Computed values

Crystal, Space group, Theory, Result
AsCd3I3, Pm, perturbation theory for the dielectric response (r2SCAN), high-frequency dielectric constant ε∞ used in the polaron model 5.41
strontium zinc phosphide Sr2ZnP2, Ibam, r²SCAN, high-frequency dielectric constant ε∞ used in the polaron model 7.93; ε_static (polaron model input) 17.9
BiPtNbO5, Pm, perturbation theory for the dielectric response (r2SCAN), high-frequency dielectric constant ε∞ used in the polaron model 6.83
Be4AlAsSe4, I-4, perturbation theory for the dielectric response (r2SCAN), high-frequency dielectric constant ε∞ used in the polaron model 6.27
rubidium phosphide Rb2P3, Fmmm, perturbation theory for the dielectric response (r2SCAN), high-frequency dielectric constant ε∞ used in the polaron model 4.43